Calculated properties

With r²SCAN+rVV10, we obtain for La6Bi3SbTe2 (space group C2/m) a Te 5s partial density of states at the Fermi level per eV per Te atom of 0.003 and a Te 5p partial density of states at the Fermi level per eV per Te atom of 0.053.

With r²SCAN+U, we obtain for InVO2 (space group C2/m) an In 5s partial density of states at the Fermi level per eV per In atom of 0.031, an In 5p partial density of states at the Fermi level per eV per In atom of 0.047, a V 3d partial density of states at the Fermi level per eV per V atom of 0.092 and an O 2p partial density of states at the Fermi level per eV per O atom of 0.022.

Calculations on Sr3Ag7Zn2 (space group R-3m) with r2SCAN yield a Sr 4d partial density of states at the Fermi level per eV per Sr atom of 0.92, an Ag 4d partial density of states at the Fermi level per eV per Ag atom of 0.063 and a Zn 3d partial density of states at the Fermi level per eV per Zn atom of 0.008.

Calculations on Y2GaAl (space group P21/m) with r2SCAN yield an Y 4d partial density of states at the Fermi level per eV per Y atom of 0.82, a Ga 4s partial density of states at the Fermi level per eV per Ga atom of 0.006, a Ga 4p partial density of states at the Fermi level per eV per Ga atom of 0.29 and an Al 3p partial density of states at the Fermi level per eV per Al atom of 0.30.

With r2SCAN, we obtain for Sr2CaMg6 (space group P6/mmm) a Sr 4d partial density of states at the Fermi level per eV per Sr atom of 1.43 and a Ca 3d partial density of states at the Fermi level per eV per Ca atom of 0.88.

With r2SCAN, we obtain for Sc6Co2Ge (space group Immm) a Sc 3d partial density of states at the Fermi level per eV per Sc atom of 0.47, a Co 3d partial density of states at the Fermi level per eV per Co atom of 0.26, a Ge 4s partial density of states at the Fermi level per eV per Ge atom of 0.009 and a Ge 4p partial density of states at the Fermi level per eV per Ge atom of 0.046.

With r2SCAN, we obtain for Fe6Zn2Al (space group C2/m) a Fe 3d partial density of states at the Fermi level per eV per Fe atom of 0.56, a Zn 3d partial density of states at the Fermi level per eV per Zn atom of 0.021 and an Al 3p partial density of states at the Fermi level per eV per Al atom of 0.32.

Calculations on LaAgZnGa2 (space group I-4m2) with r2SCAN yield a La 5d partial density of states at the Fermi level per eV per La atom of 0.68, a La 4f partial density of states at the Fermi level per eV per La atom of 0.080, an Ag 4d partial density of states at the Fermi level per eV per Ag atom of 0.059, a Zn 3d partial density of states at the Fermi level per eV per Zn atom of 0.011, a Ga 4s partial density of states at the Fermi level per eV per Ga atom of 0.037 and a Ga 4p partial density of states at the Fermi level per eV per Ga atom of 0.34.

Calculations on Ir5Sn6Bi (space group I4mm) with r2SCAN yield an Ir 5d partial density of states at the Fermi level per eV per Ir atom of 0.13, a Sn 5s partial density of states at the Fermi level per eV per Sn atom of 0.040, a Sn 5p partial density of states at the Fermi level per eV per Sn atom of 0.065, a Bi 6s partial density of states at the Fermi level per eV per Bi atom of 0.021 and a Bi 6p partial density of states at the Fermi level per eV per Bi atom of 0.17.

Calculations on LaRu (space group Pnma) with r2SCAN yield a La 5d partial density of states at the Fermi level per eV per La atom of 0.48, a La 4f partial density of states at the Fermi level per eV per La atom of 0.037 and a Ru 4d partial density of states at the Fermi level per eV per Ru atom of 0.38.

Calculations on Pd2SbO6 (space group P4_2/mnm) with r2SCAN yield a Pd 4d partial density of states at the Fermi level per eV per Pd atom of 0.47, a Sb 5s partial density of states at the Fermi level per eV per Sb atom of 0.060, a Sb 5p partial density of states at the Fermi level per eV per Sb atom of 0.025 and an O 2p partial density of states at the Fermi level per eV per O atom of 0.094.

With r2SCAN, we obtain for UMn2Al10 (space group Cmcm) a U 6d partial density of states at the Fermi level per eV per U atom of 0.50, a U 5f partial density of states at the Fermi level per eV per U atom of 1.35, a Mn 3d partial density of states at the Fermi level per eV per Mn atom of 0.89 and an Al 3p partial density of states at the Fermi level per eV per Al atom of 0.18.

Calculations on B2 MnNi with r2SCAN yield a Mn 3d partial density of states at the Fermi level per eV per Mn atom of 0.15 and a Ni 3d partial density of states at the Fermi level per eV per Ni atom of 0.61.

Calculations on HfAuAl2 (space group P4/mmm) with r2SCAN yield a Hf 5d partial density of states at the Fermi level per eV per Hf atom of 0.77, an Au 5d partial density of states at the Fermi level per eV per Au atom of 0.17 and an Al 3p partial density of states at the Fermi level per eV per Al atom of 0.16.

Calculations on SrSc(PO4)2 (space group C2/m) with r2SCAN yield a Sr 4d partial density of states at the Fermi level per eV per Sr atom of 0.024, a Sc 3d partial density of states at the Fermi level per eV per Sc atom of 0.026, a P 3p partial density of states at the Fermi level per eV per P atom of 0.004 and an O 2p partial density of states at the Fermi level per eV per O atom of 0.42.

With r2SCAN, we obtain for BaPdAl3 (space group I4mm) a Ba 5d partial density of states at the Fermi level per eV per Ba atom of 0.56, a Pd 4d partial density of states at the Fermi level per eV per Pd atom of 0.18 and an Al 3p partial density of states at the Fermi level per eV per Al atom of 0.40.

With r2SCAN, we obtain for Ir8Cu (space group I4/mmm) an Ir 5d partial density of states at the Fermi level per eV per Ir atom of 1.00 and a Cu 3d partial density of states at the Fermi level per eV per Cu atom of 0.37.

With r²SCAN+rVV10, we obtain for LiLaBi (space group P6_3/mmc) a La 5d partial density of states at the Fermi level per eV per La atom of 1.50, a La 4f partial density of states at the Fermi level per eV per La atom of 0.14, a Bi 6s partial density of states at the Fermi level per eV per Bi atom of 0.002 and a Bi 6p partial density of states at the Fermi level per eV per Bi atom of 0.069.

With r2SCAN, we obtain for Sr2Au6SiAs (space group Pmmn) a Sr 4d partial density of states at the Fermi level per eV per Sr atom of 0.50, an Au 5d partial density of states at the Fermi level per eV per Au atom of 0.066, a Si 3p partial density of states at the Fermi level per eV per Si atom of 0.35, an As 4s partial density of states at the Fermi level per eV per As atom of 0.046 and an As 4p partial density of states at the Fermi level per eV per As atom of 0.31.

With r2SCAN, we obtain for ZrTi2Ni3PdAs4 (space group Pm) a Zr 4d partial density of states at the Fermi level per eV per Zr atom of 0.23, a Ti 3d partial density of states at the Fermi level per eV per Ti atom of 0.39, a Ni 3d partial density of states at the Fermi level per eV per Ni atom of 0.18, a Pd 4d partial density of states at the Fermi level per eV per Pd atom of 0.076, an As 4s partial density of states at the Fermi level per eV per As atom of 0.004 and an As 4p partial density of states at the Fermi level per eV per As atom of 0.064.

With r2SCAN, we obtain for Zr5GaSi3 (space group P6_3/mcm) a Zr 4d partial density of states at the Fermi level per eV per Zr atom of 0.84, a Ga 4s partial density of states at the Fermi level per eV per Ga atom of 0.009, a Ga 4p partial density of states at the Fermi level per eV per Ga atom of 0.37 and a Si 3p partial density of states at the Fermi level per eV per Si atom of 0.16.

Calculations on La2Co3RuSi4 (space group P-4m2) with r2SCAN yield a La 5d partial density of states at the Fermi level per eV per La atom of 0.76, a La 4f partial density of states at the Fermi level per eV per La atom of 0.075, a Co 3d partial density of states at the Fermi level per eV per Co atom of 0.64, a Ru 4d partial density of states at the Fermi level per eV per Ru atom of 0.44 and a Si 3p partial density of states at the Fermi level per eV per Si atom of 0.30.

With r2SCAN, we obtain for MgInSn2 (space group P4/mmm) an In 5s partial density of states at the Fermi level per eV per In atom of 0.17, an In 5p partial density of states at the Fermi level per eV per In atom of 0.29, a Sn 5s partial density of states at the Fermi level per eV per Sn atom of 0.083 and a Sn 5p partial density of states at the Fermi level per eV per Sn atom of 0.46.

Calculations on LiHfAu (space group P4/nmm) with r2SCAN yield a Hf 5d partial density of states at the Fermi level per eV per Hf atom of 0.79 and an Au 5d partial density of states at the Fermi level per eV per Au atom of 0.056.

With r2SCAN, we obtain for ScAlB4 (space group Cmmm) a Sc 3d partial density of states at the Fermi level per eV per Sc atom of 0.38, an Al 3p partial density of states at the Fermi level per eV per Al atom of 0.042 and a B 2p partial density of states at the Fermi level per eV per B atom of 0.082.

Calculations on SrIn3Bi2 (space group C2/m) with r²SCAN+rVV10 yield a Sr 4d partial density of states at the Fermi level per eV per Sr atom of 0.18, an In 5s partial density of states at the Fermi level per eV per In atom of 0.10, an In 5p partial density of states at the Fermi level per eV per In atom of 0.22, a Bi 6s partial density of states at the Fermi level per eV per Bi atom of 0.030 and a Bi 6p partial density of states at the Fermi level per eV per Bi atom of 0.22.

Calculations on ordered Mg0.5Zn2.5Au2 (space group C2/m) with r2SCAN yield an Au 5d partial density of states at the Fermi level per eV per Au atom of 0.048 and a Zn 3d partial density of states at the Fermi level per eV per Zn atom of 0.005.

With r2SCAN, we obtain for HoFe6Sn6 (space group Immm) a Ho 5d partial density of states at the Fermi level per eV per Ho atom of 0.58, a Fe 3d partial density of states at the Fermi level per eV per Fe atom of 0.49, a Sn 5s partial density of states at the Fermi level per eV per Sn atom of 0.034 and a Sn 5p partial density of states at the Fermi level per eV per Sn atom of 0.16.

Calculations on ScV2Ga4 (space group I4/mmm) with r2SCAN yield a Sc 3d partial density of states at the Fermi level per eV per Sc atom of 0.90, a V 3d partial density of states at the Fermi level per eV per V atom of 0.62, a Ga 4s partial density of states at the Fermi level per eV per Ga atom of 0.020 and a Ga 4p partial density of states at the Fermi level per eV per Ga atom of 0.15.

Calculations on EuNiGe2 (space group Cmcm) with r2SCAN yield a Eu 5d partial density of states at the Fermi level per eV per Eu atom of 0.39, a Eu 4f partial density of states at the Fermi level per eV per Eu atom of 0.93, a Ni 3d partial density of states at the Fermi level per eV per Ni atom of 0.47, a Ge 4s partial density of states at the Fermi level per eV per Ge atom of 0.053 and a Ge 4p partial density of states at the Fermi level per eV per Ge atom of 0.27.

With r2SCAN, we obtain for ZrRuAl5 (space group P4/mmm) a Zr 4d partial density of states at the Fermi level per eV per Zr atom of 0.63, a Ru 4d partial density of states at the Fermi level per eV per Ru atom of 0.55 and an Al 3p partial density of states at the Fermi level per eV per Al atom of 0.19.

Calculations on WNiP (space group P-62m) with r2SCAN yield a W 5d partial density of states at the Fermi level per eV per W atom of 1.31, a Ni 3d partial density of states at the Fermi level per eV per Ni atom of 0.71 and a P 3p partial density of states at the Fermi level per eV per P atom of 0.18.